Simulation summary

Q: What does r2SCAN with HSE06 band edges give for S-site N (NS) in ordered Mg0.75Hg0.25S (space group No. 31) (Wyckoff site 4b, x = 0.24, y = 0.34, z = 0.13, growth conditions minimizing the defect formation energy) (remark: further charges may be stable)?
A: The E_form (EF at midgap) is 3.65 eV.

Q: What does r2SCAN with HSE06 band edges give for an Y antisite on the In site (YIn) in YIn3S6 (space group No. 11) (2e position (0.98, 0.25, 0.7), grown under conditions most conducive to this defect)?
A: The E_form (EF at midgap) is 0.04 eV.

Task: estimate the r2SCAN with HSE06 band edges result for a Mg vacancy (VMg) in Ca2MgO3 (space group No. 164) (in the growth regime where the defect forms most readily).
Answer: E_form (EF at midgap) 0.38 eV

Task: estimate the r2SCAN+rVV10 with HSE06 band edges result for a Cd vacancy (VCd) in ordered CdTe0.5Se0.5 (space group No. 122) (in the growth regime where the defect forms most readily).
Answer: E_form (EF at midgap) 1.67 eV

Task: estimate the r2SCAN with HSE06 band edges result for Sr vacancy in Sr2YSbO6 (space group P21/c) (in the growth that favours it most).
Answer: E_form (EF at midgap) 0.71 eV

Q: What does r2SCAN with HSE06 band edges give for Mg on Cu's site in CuAlS2 (space group P-4m2) (in the growth that favours it most) (remark: further charges may be stable)?
A: The E_form (EF at midgap) is 0.92 eV.

Q: What does r2SCAN with HSE06 band edges give for the Li interstitial (Li(i)) in β-Bi2O3 (in the growth regime where the defect forms most readily)?
A: The E_form (EF at midgap) is 0.02 eV.

Q: What does r2SCAN with HSE06 band edges give for Cd-site In (InCd) in ordered Cd0.5Zn0.5S (space group No. 26) (in the growth regime where the defect forms most readily) (remark: further charges may be stable)?
A: The E_form (EF at midgap) is -0.30 eV.

Task: estimate the r2SCAN+rVV10 with HSE06 band edges result for a Te vacancy (VTe) in rock salt BaTe (space group No. 225) (in the growth regime where the defect forms most readily) (remark: further charges may be stable).
Answer: E_form (EF at midgap) -0.60 eV

Q: What does r2SCAN with HSE06 band edges give for a S antisite on the Cd site (SCd) in Mg5CdS6 (space group No. 12) (in the growth regime where the defect forms most readily) (remark: further charges may be stable)?
A: The E_form (EF at midgap) is 1.88 eV.

Q: What does r2SCAN with HSE06 band edges give for Si on B's site in Ca2SiB2O7 (space group P-421m) (in the growth that favours it most)?
A: The E_form (EF at midgap) is 0.57 eV.

Q: What does r2SCAN with HSE06 band edges give for interstitial H in SrLaInO4 (space group Pca21) (in the growth that favours it most)?
A: The E_form (EF at midgap) is 0.70 eV.

Q: What does r2SCAN with HSE06 band edges give for Y-site La (LaY) in YAG (Y3Al5O12) (space group No. 230) (in the growth regime where the defect forms most readily) (remark: further charges may be stable)?
A: The E_form (EF at midgap) is 0.65 eV.

Q: What does r2SCAN with HSE06 band edges give for the Li interstitial (Li(i)) in La2O2(SO4) (space group No. 15) (in the growth regime where the defect forms most readily) (remark: further charges may be stable)?
A: The E_form (EF at midgap) is 1.83 eV.

Q: What does r2SCAN with HSE06 band edges give for Sr-site Na (NaSr) in α-SrCN2 (in the growth regime where the defect forms most readily) (remark: further charges may be stable)?
A: The E_form (EF at midgap) is 1.19 eV.

Q: What does r2SCAN with HSE06 band edges give for U vacancy in UO3 (space group Pm-3m) (in equilibrium with the phases into which the crystal would decompose) (remark: The perfect crystal gains by a distortion that a defect or a carrier set off in another calculation, so it is probably unstable at 0 K, and these numbers are for the undistorted form)?
A: The E_form (EF at midgap) is 6.33 eV.

Task: estimate the r2SCAN with HSE06 band edges result for Bi-site Sn (SnBi) in rhombohedral BiAlO3 (space group No. 161) (in the growth regime where the defect forms most readily).
Answer: E_form (EF at midgap) 1.70 eV

Task: estimate the r2SCAN with HSE06 band edges result for Ag vacancy in Ag6W3O8(TeO3)4 (space group C2/c) (site 8f at 0.18 0.18 0.98, in equilibrium with the phases into which the crystal would decompose) (remark: further charges may be stable).
Answer: E_form (EF at midgap) -0.27 eV

Task: estimate the r2SCAN with HSE06 band edges result for P-site O (OP) in AlSiP3 (space group No. 62) (Wyckoff 4c, x = 0.11, y = 0.25, z = 0.09, in the chemical potential limit that most favors the defect).
Answer: E_form (EF at midgap) 2.14 eV

Task: estimate the r2SCAN+rVV10 with HSE06 band edges result for Ba on Rb's site in Rb2AgAs3Se6 (space group P21/c) (site 4e at 0.28 0.63 0.61, in the growth that favours it most) (remark: further charges may be stable).
Answer: E_form (EF at midgap) 0.69 eV

Task: estimate the r2SCAN with HSE06 band edges result for the H interstitial (H(i)) in delafossite CuScO2 (space group No. 166) (in the growth regime where the defect forms most readily).
Answer: E_form (EF at midgap) 1.69 eV

Task: estimate the r2SCAN with HSE06 band edges result for Al on B's site in PdB2O4 (space group I-42d) (site 8d at 1.0 0.25 0.12, in the growth that favours it most).
Answer: E_form (EF at midgap) 1.35 eV

Q: What does r2SCAN with HSE06 band edges give for Ba vacancy in Ba2TmNbO6 (space group Fm-3m) (in the growth that favours it most) (remark: further charges may be stable)?
A: The E_form (EF at midgap) is 0.58 eV.

Task: estimate the r2SCAN with HSE06 band edges result for Cl on O's site in Y3CuO6 (space group P-1) (site 2i at 0.15 0.29 0.39, in equilibrium with the phases into which the crystal would decompose).
Answer: E_form (EF at midgap) 2.37 eV